Task: estimate the r²SCAN result for Mg6PtSn2 in Immm.
Answer: electrons per atom (filled shells, Pt 5d) 9.6, band centre from the Fermi level (filled shells, Pt 5d) -3.21 eV, electrons per atom (filled shells, Sn 5s) 1.7, band centre from the Fermi level (filled shells, Sn 5s) -7.50 eV, electrons per atom (filled shells, Sn 5p) 4.4 and band centre from the Fermi level (filled shells, Sn 5p) -2.16 eV

Q: What does r²SCAN give for Ag2HfS3 in Cmce?
A: The energy above hull is 7 meV/atom, the cohesive energy is 4.45 eV/atom, the density is 6.68 g/cm³ and the formation energy with spin-orbit coupling is -0.954 eV/atom.

Task: estimate the r²SCAN result for BaGa2O4 in P6_322, #182.
Answer: calculated least direct gap slope with log volume -1.51 eV and hydrostatic bulk modulus 86.7 GPa

Task: estimate the r²SCAN+rVV10 result for Ag4SiTe5 in I4, #79.
Answer: band centre from the Fermi level (filled shells, Te 5p) -3.05 eV

Task: estimate the r²SCAN+rVV10 result for RhS2Br12 in R-3m, #166.
Answer: electrons per atom (filled shells, Rh 4d) 7.7, band centre from the Fermi level (filled shells, Rh 4d) -2.36 eV, electrons per atom (filled shells, S 3p) 3.7, electrons per atom (filled shells, Br 4p) 5.1 and band centre from the Fermi level (filled shells, Br 4p) -2.01 eV

Q: What does r²SCAN+U give for a (130)-oriented surface of MnHfSb2O8 in Cmmm, #65 (half a plane of Sb termination above 2 O, from the bulk band edges)?
A: The surface ionization energy is 5.46 eV.

Q: What does PET-OMat-S (machine-learned potential) give for LuAgPb in P6_3mc, #186?
A: The bulk modulus is 63 GPa.

Q: What does r²SCAN+rVV10 give for Co(0001) on a ZnWO4(010) substrate?
A: The spacing is 1.91 Å.